With PBE, we obtain for CoIn₂ (space group Fddd) a cell volume of 897.1 Å³ and a number of formula units Z of 16. Calculations on MgAs₃P (space group Pc) with HSE06 yield a cell volume (10 atoms) of 224.7 Å³ and a volume per atom of 22.47 Å³. With r²SCAN+D4, we obtain for C3H3N3Cl4 (space group C2) a cell volume of 422.2 Å³ and a number of formula units Z of 2. With r2SCAN, we obtain for Sc₃ZrO (space group Cm) a cell volume (20 atoms) of 384.0 Å³. With MACE-MPA-0 (machine-learned potential), we obtain for In2Ga3N5 (space group R3m) a cell volume (hexagonal axes) of 401.8 Å³ and a number of atoms in the cell of 30. With MACE-MPA-0 (machine-learned potential), we obtain for ordered Ge₀.₂₅Si₀.₇₅ (space group R3m) a cell volume (hexagonal axes) of 253.0 Å³, a number of atoms in the cell of 12 and a volume per atom of 21.08 Å³. Calculations on Ag₁₀Te (space group I4/mmm) with r²SCAN+rVV10 yield a cell volume (Z = 4) of 825.0 Å³. Calculations on double perovskite Ba₂CoWO₆ with PBEsol yield a cell volume (Z = 4) of 516.1 Å³. Calculations on ZrSeHI (space group R3m) with r²SCAN+D3(BJ) yield a cell volume (hexagonal axes) of 249.0 Å³ and a number of formula units Z of 3. Calculations on YAgTe₂ (space group P3̄m1) with HSE06 yield a cell volume (4 atoms) of 115.3 Å³. With PBE, we obtain for Cr₄TiCN₄ (space group P3m1) a cell volume of 84.96 Å³ and a number of formula units Z of 1. With BLYP, we obtain for Pb₇Bi₄Se₁₃ (space group C2/m) (remark: it relaxed far from the starting structure) a cell volume (48 atoms) of 1611 Å³ and a volume per atom of 33.57 Å³. Calculations on CaMnAu2 (space group Fm-3m) with r2SCAN yield a cell volume of 320.2 Å³ and a number of atoms in the cell of 16. With r2SCAN, we obtain for Ag3Sn5P6 (space group I-43m) a cell volume (Z = 4) of 1304 Å³ and a volume per atom of 23.28 Å³. Calculations on TaGe₃ (space group I4/mmm) with PBEsol yield a cell volume (Z = 2) of 134.2 Å³ and a volume per atom of 16.78 Å³. With r2SCAN, we obtain for DySnGe (space group Cmcm) a cell volume of 283.2 Å³, a number of formula units Z of 4 and a volume per atom of 23.60 Å³.